Compound & Space group & Functional & Remark & Result \\
\hline
tetragonal lead bismuth oxyiodide (PbBiO$_{2}$I) & I4mm, tetragonal & r2SCAN+rVV10 & - & unit cell volume 220.9 Å³; number of formula units Z 2 \\
tetragonal intermetallic NaLi$_{2}$Ti$_{8}$Ga$_{9}$ & P4/nmm, tetragonal & r2SCAN+rVV10 & - & unit cell volume (Z = 2) 672.0 Å³ \\
Ag13In5 & Pm & r2SCAN meta-GGA & - & unit cell volume 337.5 Å³; number of formula units Z 1; volume per atom 18.75 Å³ \\
rhombohedral KNi$_{2}$IO$_{6}$ & R3, rhombohedral & PBE0 & not the ground state & unit cell volume (hexagonal axes, 30 atoms) 363.6 Å³; volume per atom 12.12 Å³ \\
cubic silver aluminum selenide (AgAlSe$_{2}$) & P2$_{1}$3, cubic & r2SCAN+rVV10 & - & unit cell volume 1562 Å³; number of atoms in the cell 64 \\
clinopyroxene zinc metasilicate & - & r2SCAN meta-GGA & - & unit cell volume 443.6 Å³; number of atoms in the cell 40 \\
monoclinic Ti$_{2}$Mo$_{2}$N$_{3}$ (titanium molybdenum nitride) & C2/m, monoclinic & SOGGA & - & unit cell volume (14 atoms) 147.0 Å³; volume per atom 10.50 Å³ \\
tetragonal Y$_{4}$InS$_{3}$ (yttrium indium sulfide) & I4/mmm, tetragonal & HSEsol & - & unit cell volume 362.2 Å³; number of atoms in the cell 16; volume per atom 22.64 Å³ \\
MnNi6As & P4/mmm & r2SCAN meta-GGA & - & unit cell volume 89.84 Å³; number of formula units Z 1 \\
rhombohedral Li$_{5}$Ge$_{2}$ (lithium germanide) & R$\bar{3}$m, rhombohedral & r2SCAN+rVV10 & - & unit cell volume (hexagonal axes) 307.2 Å³; number of atoms in the cell 21; volume per atom 14.63 Å³ \\
CaRuRhC2 & I-4m2 & r2SCAN meta-GGA & - & unit cell volume (Z = 2) 140.4 Å³ \\
AgHgF5 & Immm & SevenNet-0 (machine-learned potential) & doubtful: it relaxed to a cell whose proportions differ from the given one's by over 8% & unit cell volume 244.6 Å³; number of formula units Z 2 \\
tetragonal intermetallic Co$_{2}$NiAl$_{3}$ & P4/mmm, tetragonal & HSE06 hybrid DFT & - & unit cell volume 68.06 Å³; number of atoms in the cell 6; volume per atom 11.34 Å³ \\
hexagonal intermetallic NiPt & P$\bar{6}$m2, hexagonal & PET-OMat-S (machine-learned potential) & - & unit cell volume 27.06 Å³; number of atoms in the cell 2 \\
In5N4P & R3m & SevenNet-l3i5 (machine-learned potential) & - & unit cell volume (hexagonal axes, Z = 3) 533.6 Å³ \\
B2 ScAg & - & rSCAN & - & unit cell volume 39.84 Å³; number of atoms in the cell 2 \\
MgSiF6 & P312 & r2SCAN0 & - & unit cell volume (Z = 1) 103.2 Å³ \\
orthorhombic intermetallic NbCd & Pmma, orthorhombic & DFT (PBEsol) & - & unit cell volume (Z = 2) 73.68 Å³; volume per atom 18.42 Å³ \\
monoclinic NaCuMn$_{2}$O$_{6}$ (sodium copper manganese oxide) & Cm, monoclinic & r2SCAN+rVV10 & - & unit cell volume 234.2 Å³; number of atoms in the cell 20 \\
tetragonal Sc$_{2}$MnIr$_{2}$NiAl$_{2}$ & P$\bar{4}$m2, tetragonal & DFT (PBEsol) & - & unit cell volume 114.2 Å³; number of formula units Z 1 \\
tetragonal Li$_{3}$BiSn$_{2}$O$_{8}$ (lithium bismuth tin oxide) & P4$_{3}$2$_{1}$2, tetragonal & r2SCAN meta-GGA & - & unit cell volume (Z = 4) 668.1 Å³ \\
KCu3S2 & P-3m1 & r2SCAN meta-GGA & - & unit cell volume (6 atoms) 139.7 Å³ \\
hexagonal intermetallic Sr$_{2}$NiPd & P6$_{3}$/mmc, hexagonal & HSE06 hybrid DFT & - & unit cell volume 254.6 Å³; number of atoms in the cell 8; volume per atom 31.82 Å³ \\
monoclinic TiNbVO$_{6}$ (titanium niobium vanadium oxide) & Cm, monoclinic & r2SCAN meta-GGA & - & unit cell volume (36 atoms) 390.2 Å³; volume per atom 10.84 Å³ \\
alpha-PbO2-type magnesium fluoride & - & r2SCAN meta-GGA & - & unit cell volume (Z = 4) 127.0 Å³ \\
rhombohedral MgSrF$_{2}$ (magnesium strontium fluoride) & R$\bar{3}$m, rhombohedral & PET-MAD-S 1.6 (machine-learned potential) & - & unit cell volume (hexagonal axes, Z = 3) 217.4 Å³ \\
orthorhombic carbon ditelluride (CTe$_{2}$) & Pnma, orthorhombic & r2SCAN+D3(BJ) & - & unit cell volume 417.2 Å³; number of atoms in the cell 12 \\
Co$_{3}$DyAs$_{2}$ & C2/m & DFT (PBE) & - & unit cell volume (Z = 6) 523.4 Å³ \\
tetragonal intermetallic TaGa$_{2}$Al$_{3}$ & P$\bar{4}$m2, tetragonal & DFT (PBEsol) & - & unit cell volume 99.60 Å³; number of atoms in the cell 6 \\
Pr2Zr3O8Cl2 & Pbcn & r2SCAN meta-GGA & - & unit cell volume (60 atoms) 987.6 Å³ \\
MnVInB2 & C2/m & DFT (PBEsol) & - & unit cell volume 214.1 Å³; number of formula units Z 4 \\
Li2ScHO2 & P-3m1 & r2SCAN meta-GGA & - & unit cell volume 59.04 Å³; number of atoms in the cell 6 \\